We ran r2SCAN on La₂In₂N₃F₃ (Pm) and found that its volume of the unit cell (Z = 1) is 161.5 Å³.